compound  symmetry  functional  remark  result
hexagonal Al2CaP2  P63/mmc  DFT-HSE06  -  unit cell volume (10 atoms) 213.1 Å³
cubic distrontium silicide  -  DFT-HSE06  -  unit cell volume (Z = 4) 444.0 Å³
tetragonal NNi2Ta3W  I41/amd  DFT-r2SCAN  -  unit cell volume (Z = 8) 749.8 Å³
PtAg3  Pm-3m  EAM (force field)  -  unit cell volume (4 atoms) 63.72 Å³
orthorhombic Cl2CuLi4N  Immm  r2SCAN+rVV10  -  unit cell volume 245.2 Å³; number of formula units Z 2
monoclinic O9SnV3  Cc  r2SCAN+U  -  unit cell volume (52 atoms) 840.8 Å³; volume per atom 16.17 Å³
tetragonal Bi4KRb3Sr4  I4mm  SevenNet-0+D3(BJ) (machine-learned potential)  doubtful: it relaxed to a cell whose proportions differ from the given one's by over 8%  unit cell volume 1088 Å³; number of atoms in the cell 24
rhombohedral In3Se2Te2  R-3m  optB86b-vdW  -  unit cell volume (hexagonal axes) 588.0 Å³; number of formula units Z 3